compound, space group, method, remark, formation energy per atom [eV/atom], experiment
hafnium diphosphide (HfP2), "P4/nmm, tetragonal", SevenNet-l3i5 (machine-learned potential), -, -1.0, -
LaPt3Sb, I4mm, r²SCAN, -, -0.9, -
Gd3Ni8Al, "P63/mmc, hexagonal", r²SCAN, -, -0.4, -
EuCoRh4P2, "Immm, orthorhombic", PET-OMat-S (machine-learned potential), -, -0.7, -
PtZnGe, Pnma, r²SCAN, -, -0.3, -
K2Ho2PaSe6, "C2/m, monoclinic", r2SCAN+rVV10, -, -1.9, -
BaZn3Al4, P4/mmm, r²SCAN, -, -0.2, -
CoNiInSb, "Pmma, orthorhombic", HSE06, doubtful: it includes the strain energy of another functional's geometry, -0.1, -
CrRhTiO6, P42nm, r2SCAN+U, -, -2.1, -
Th2Ni17-type Gd2Zn17, -, r²SCAN, -, -0.3, -
VB2F8, "C2/m, monoclinic", r²SCAN, doubtful: it includes the strain energy of another functional's geometry, -3.0, -
MnNi2Cu, "P4/mmm, tetragonal", r²SCAN, -, -0.1, -
divanadium nitride (V2N), "Pnnm, orthorhombic", revTPSS, doubtful: it includes the strain energy of another functional's geometry, -1.0, V2N (P-31m): formation enthalpy = -264.5 kJ/mol (298 K)
rubidium hexafluoroiridate(V) (RbIrF6), "R-3m, rhombohedral", SevenNet-0 (machine-learned potential), -, -1.9, -
SnZr2Se3Te3, P3m1, r2SCAN+rVV10, -, -0.9, -
β-K2Hg3Ge2S8, -, r2SCAN+rVV10, -, -0.7, -
MgZrPdAg, "F-43m, cubic", r²SCAN, -, -0.4, -
Y5Si3C, "P63/mcm, hexagonal", r²SCAN, -, -0.7, -
MgSc2SnO, "P4/mmm, tetragonal", LDA, doubtful: it includes the strain energy of another functional's geometry, -1.3, -
Fe2GeI8, "C2/m, monoclinic", r2SCAN+U+rVV10, -, -0.2, -
magnesium hafnate (MgHfO3), "Cmcm, orthorhombic", r²SCAN, -, -3.3, -
BaAu4In4, P42/nmc, r²SCAN, -, -0.5, -
"chromium(II,III) fluoride (Cr2F5)", "C2/c, monoclinic", r2SCAN+U, -, -2.9, -
AgZnAuSiS4, "I-4, tetragonal", r2SCAN+rVV10, -, -0.5, -